MoO₆V₃ (#146), neutral molybdenum-site vacancy, Mo-rich growth conditions by DFT (r2SCAN) → formation energy 1.36 eV
AgSe₈Zr₄ (#166) by r²SCAN+rVV10 → interband ε2 (3 eV) 4.4, interband ε2 (5 eV) 11
CsNa2Be6(BO3)5 (C2) by DFT (r2SCAN) → strongest Raman line 992 cm-1, strongest Raman line percent of area 32, strongest Raman line efficiency 8.6 ×10⁻⁹ per cm per sr, total Raman efficiency 27 ×10⁻⁹ per cm per sr, mean electronic permittivity 2.41
Ni3Si2O5(OH)4 (P31m) by hybrid DFT (HSE06) → theoretical band gap 4.53 eV
AlInO₃ (#62), positive charge carriers (holes) by HSE06 + SOC → Seebeck coefficient at 900 K (doping 1e+18 per cm³) 870 μV/K, Seebeck coefficient at 900 K (doping 1e+19 per cm³) 672 μV/K, Seebeck coefficient at 900 K (doping 1e+20 per cm³) 474 μV/K, Seebeck coefficient at 900 K (doping 1e+21 per cm³) 278 μV/K
B₂Ba₂HgO₆ (#41) by r²SCAN0 → static dielectric constant 7.0
orthorhombic copper germanate, arsenic at the germanium position, 1/8 substitution by r²SCAN+D3(BJ) (remark: not the ground state) → net spin moment of the cell 7 μB, largest spin moment on one atom 0.681 μB
crystalline Mo₃Ti/HfO₂ by r²SCAN with HSE06 band edges (remark: a learned potential made the glass; doubtful) → hole barrier 4.024 eV
Cl₆HoK₂Li (#14) by hybrid DFT (HSE06) (remark: 4f levels left out) → theoretical least direct gap 6.88 eV
AlMo₂Nb₂W (#8) by DFT (PBEsol) → bulk modulus 219 GPa
HfZrO₄ (HZO) (#7), tungsten at the hafnium position neighboring an oxygen-site vacancy, ordered alloy phase by hybrid DFT (HSE06) → net spin moment (charge +4) 0 μB, net spin moment (charge +3) 1 μB, net spin moment (charge +1) 1 μB, net spin moment (charge 0) 2 μB, net spin moment (charge -2) 0 μB
smithsonite (zinc carbonate) (#167), zinc-site vacancy by r²SCAN with HSE06 band edges (remark: further charges may be stable) → zero phonon line (electron capture at charge -1) 4.21 eV, relaxation energy (electron capture at charge -1) 1.24 eV, mean phonon energy (electron capture at charge -1) 102 meV, lower bound on the Huang Rhys factor (electron capture at charge -1) 12.2, classical barrier to nonradiative capture (electron capture at charge -1) 1.77 eV, emission peak if radiative (electron capture at charge -1) 2.97 eV